{"compound": "InMgSr4", "space_group": "No. 15", "method": "r²SCAN", "mean Bader charge on strontium atoms [e]": 1.10, "mean Bader charge on magnesium atoms [e]": -1.71, "mean Bader charge on indium atoms [e]": -2.71}
{"compound": "BaCuSF", "space_group": "P4/nmm", "system": "electrons", "method": "HSE06 + spin-orbit coupling", "S at carrier concentration 1e+18 cm⁻³ and T = 600 K [μV/K]": -517, "S at carrier concentration 1e+19 cm⁻³ and T = 600 K [μV/K]": -321, "S at carrier concentration 1e+20 cm⁻³ and T = 600 K [μV/K]": -140}
{"compound": "VNbFeO6", "space_group": "No. 1", "method": "SevenNet-l3i5 (machine-learned potential)", "remark": "doubtful: it relaxed to a cell whose proportions differ from the given one's by over 8%", "bulk elastic modulus [GPa]": 89}
{"compound": "CuSn2SeS3", "space_group": "R-3m", "method": "r²SCAN", "electric field gradient V_zz at S [×10²¹ V/m²]": -1.43, "EFG asymmetry parameter η at the S site": 0.93, "size of the S NMR quadrupolar coupling C_Q [MHz]": 2.40, "highest pure quadrupole resonance frequency of sulfur [MHz]": 1.36}
{"compound": "AlCaRbTe3", "space_group": "No. 63", "method": "r2SCAN+rVV10", "formation energy from the elements [eV/atom]": -1.3}
{"compound": "Cu2MgSnSe4", "space_group": "Pmn21", "method": "HSE", "theoretical band gap E_g [eV]": 1.0}
{"compound": "ordered Mg0.5Zn0.5Se", "space_group": "No. 160", "system": "Fe_Mg defect, at the chemical potential limit most favorable to the defect", "method": "r2SCAN+rVV10 with HSE06 band edges", "formation energy E_f of the defect with charge +1 for a Fermi level at the top of the valence band [eV]": -0.80, "formation energy E_f of the defect with charge 0 for a Fermi level at the top of the valence band [eV]": 0.33, "formation energy E_f of the defect with charge -1 for a Fermi level at the top of the valence band [eV]": 3.20}
{"compound": "FeRbCsCl4", "space_group": "No. 2", "method": "r2SCAN+U+rVV10", "distance to the convex hull [meV/atom]": 31, "ρ_calc [g/cc]": 3.19}
{"compound": "YbAlO3", "space_group": "Pnma", "method": "r²SCAN", "VB1–VB2 splitting in the spin channel of the VBM [eV]": 0.00, "energy distance to the opposite-spin VBM [eV]": 0.37}
{"compound": "Au2Pd2Mg3", "space_group": "No. 12", "method": "r²SCAN", "ω_p [eV]": 6.56, "Fermi velocity v_F (rms) [×10⁵ m/s]": 9.41, "electrical resistivity times electron MFP [×10⁻¹⁶ Ω m²]": 11.1, "minimum plasma frequency [eV]": 6.52, "largest principal value of ω_p [eV]": 6.58, "resistivity–mean free path product along the best axis [×10⁻¹⁶ Ω m²]": 11.0}
{"compound": "ordered W0.5Mo0.5Co3", "space_group": "No. 25", "method": "r²SCAN", "ω_p [eV]": 2.68, "Fermi velocity v_F (rms) [×10⁵ m/s]": 2.05, "electrical resistivity times electron MFP [×10⁻¹⁶ Ω m²]": 16.1, "minimum plasma frequency [eV]": 2.41, "largest principal value of ω_p [eV]": 3.01, "resistivity–mean free path product along the best axis [×10⁻¹⁶ Ω m²]": 13.1}
{"compound": "InOF", "space_group": "Fddd", "method": "GW (G0W0@r2SCAN)", "theoretical band gap E_g [eV]": 3.7}
{"compound": "CdSi(As0.25P0.75)2", "space_group": "No. 122", "system": "chemically disordered alloy", "method": "HSE", "theoretical band gap E_g [eV]": 1.9}
{"compound": "γ-dicalcium germanate", "system": "Li_Ca defect, 4a (0, 0, 0), allowed μ_i giving the lowest defect ΔH_f", "method": "r2SCAN with HSE06 band edges", "remark": "further charges may be stable", "formation energy E_f of the defect with charge +1 for a Fermi level at the top of the valence band [eV]": 1.93, "formation energy E_f of the defect with charge 0 for a Fermi level at the top of the valence band [eV]": 1.61, "formation energy E_f of the defect with charge -1 for a Fermi level at the top of the valence band [eV]": 3.39}
{"compound": "K4UO5", "space_group": "P-1", "method": "r²SCAN", "elastic constant C45 [GPa]": 4.4, "elastic constant C46 [GPa]": -1.4, "elastic constant C56 [GPa]": 1.7}
{"compound": "tribarium silicate", "space_group": "No. 140", "system": "v_Si defect", "method": "r2SCAN with HSE06 band edges", "remark": "further charges may be stable", "E_ZPL (electron capture, initial charge -3) [eV]": 3.05, "d_FC (electron capture, initial charge state -3) [eV]": 0.93, "average phonon energy for electron capture in charge state -3 [meV]": 40, "HR factor S, lower limit (e⁻ capture, charge state -3)": 23.2, "classical barrier for nonradiative electron capture in the -3 charge state [eV]": 1.21, "luminescence peak if a centre of charge -3 captures an electron radiatively [eV]": 2.12}